Simulation summary

Rb₂PoSe₄ (#12) | r2SCAN+rVV10 | unit cell volume: 454.7 Å³ | number of formula units Z: 2
BaSrSnZrO₆ (#47) | SevenNet-0 (machine-learned potential) | unit cell volume (10 atoms): 146.9 Å³ | volume per atom: 14.69 Å³